Calculated properties

HSE predicts that PdCuRbS5 [P2_1/m, No. 11] has a calculated direct gap Eg^dir of 2.05 eV and a bandgap calculated with spin–orbit coupling (SOC) of 2.01 eV.
HSE predicts that K2LiIrCl6 [P-3m1] has a calculated direct gap Eg^dir of 3.46 eV, a bandgap calculated with spin–orbit coupling (SOC) of 3.33 eV and a calculated lowest direct energy gap with spin–orbit effects of 3.35 eV.
HSE gives PbK2TeO6 [R3, No. 146] a calculated direct gap Eg^dir of 3.21 eV, a bandgap calculated with spin–orbit coupling (SOC) of 3.12 eV and a calculated lowest direct energy gap with spin–orbit effects of 3.22 eV.
HSE predicts that Ca3Ta2O8 [I41/a] has a calculated direct gap Eg^dir of 5.87 eV.